Simulation summary

Task: estimate the DFT-PBEsol result for Sr2OS (R-3m).
Answer: cell volume (hexagonal axes, 12 atoms) 256.9 Å³

Task: estimate the DFT-r2SCAN result for Ni2B (I4/mcm).
Answer: cell volume 102.3 Å³ and number of formula units Z 4

Q: What does r2SCAN+rVV10 give for AcFeN2 (P3121)?
A: The cell volume is 188.0 Å³ and the number of formula units Z is 3.

Task: estimate the PET-OMAD-S (machine-learned potential) result for ordered In₀.₅Ga₀.₂₅Al₀.₂₅N (Ama2, no. 40).
Answer: cell volume 418.6 Å³ and number of atoms in the cell 32

Task: estimate the r2SCAN+rVV10 result for Ti2(PO4)2(SO4) (Pc).
Answer: cell volume 843.9 Å³ and number of atoms in the cell 68

Q: What does DFT-HSE06 give for Li2Sr3(O2)4 (C2/m)?
A: The cell volume is 327.1 Å³, the number of formula units Z is 2 and the volume per atom is 12.58 Å³.

Q: What does WC give for BeSe (P4₂/mnm, no. 136)?
A: The cell volume (8 atoms) is 142.3 Å³.

Q: What does DFT-PBEsol give for V₂Ti₄CN₅ (P3m1, no. 156)?
A: The cell volume is 108.8 Å³ and the number of formula units Z is 1.

Q: What does DFT-r2SCAN give for alpha-BeSO₄?
A: The cell volume (Z = 2) is 139.4 Å³.

Task: estimate the r2SCAN+rVV10 result for SiCH₂Br₂ (C2/m, no. 12).
Answer: cell volume 470.4 Å³ and number of formula units Z 4

Q: What does DFT-PBEsol give for KScHf2O6 (I-42m)?
A: The cell volume is 250.0 Å³ and the number of formula units Z is 2.

Q: What does DFT (LDA) give for ordered Si₀.₃₇₅Ge₀.₆₂₅ (P4̄3m, no. 215)?
A: The cell volume is 171.7 Å³ and the number of atoms in the cell is 8.

Task: estimate the DFT-r2SCAN result for TiSc₂N₃ (P3̄m1, no. 164).
Answer: cell volume (Z = 1) 63.78 Å³ and volume per atom 10.63 Å³

Task: estimate the r2SCAN+rVV10 result for LaGaSi (I41md).
Answer: cell volume (12 atoms) 266.6 Å³

Task: estimate the DFT-r2SCAN result for Al₇Ni₅Ca (Imm2, no. 44).
Answer: cell volume (Z = 2) 359.6 Å³

Q: What does DFT-r2SCAN give for Bi₆O₈S (R3̄, no. 148)?
A: The cell volume (hexagonal axes, 45 atoms) is 841.1 Å³.

Q: What does r2SCAN+U give for VCrNi₂O₆ (R3, no. 146)?
A: The cell volume (hexagonal axes, Z = 3) is 291.6 Å³ and the volume per atom is 9.720 Å³.

Q: What does DFT-PBE give for Al₃CoLu₃Si₂ (P6̄2m, no. 189)?
A: The cell volume is 160.5 Å³ and the number of formula units Z is 1.

Q: What does DFT-r2SCAN give for BiLa₂CaO₆ (R3, no. 146)?
A: The cell volume (hexagonal axes) is 480.6 Å³ and the number of atoms in the cell is 30.

Task: estimate the DFT-r2SCAN result for Hf2Cr3Ir (P63/mmc).
Answer: cell volume (Z = 2) 189.6 Å³

Q: What does DFT-PBE give for MnNaP (P4/nmm, no. 129)?
A: The cell volume (6 atoms) is 108.1 Å³ and the volume per atom is 18.02 Å³.

Task: estimate the PBEsol+D3(BJ) result for Al₂BAs₃ (I4̄m2, no. 119).
Answer: cell volume (Z = 2) 233.3 Å³ and volume per atom 19.44 Å³

Q: What does DFT-PBEsol give for EuGeN₂ (P3m1, no. 156)?
A: The cell volume is 61.44 Å³, the number of atoms in the cell is 4 and the volume per atom is 15.36 Å³.

Q: What does DFT-PBEsol give for Al₄RuY₅ (P4/mmm, no. 123)?
A: The cell volume (10 atoms) is 218.7 Å³ and the volume per atom is 21.87 Å³.

Task: estimate the DFT-r2SCAN result for NbZrHf₂N₄ (Pmmm, no. 47).
Answer: cell volume (8 atoms) 91.52 Å³

Task: estimate the r2SCAN+rVV10 result for Nb₃BrCl₇ (Cm, no. 8).
Answer: cell volume 504.0 Å³ and number of formula units Z 2

Task: estimate the r2SCAN+U result for NaPbMoF6 (P-31c).
Answer: cell volume (Z = 2) 288.5 Å³

Q: What does PET-OMat-S (machine-learned potential) give for Pd₂La₃Ge₂ (Immm, no. 71)?
A: The cell volume is 359.2 Å³ and the number of atoms in the cell is 14.

Q: What does DFT-PBEsol give for Mo3Al5 (Cmmm)?
A: The cell volume (16 atoms) is 237.8 Å³.

Task: estimate the r2SCAN+D3(BJ) result for Ga₂NP (P6̄m2, no. 187).
Answer: cell volume (Z = 1) 70.09 Å³

Q: What does PET-OMat-S (machine-learned potential) give for CsCl-type MnPd?
A: The cell volume is 30.42 Å³ and the number of formula units Z is 1.

Q: What does DFT-r2SCAN give for AgNaCl₆ (R3̄, no. 148)?
A: The cell volume (hexagonal axes) is 594.6 Å³ and the number of formula units Z is 3.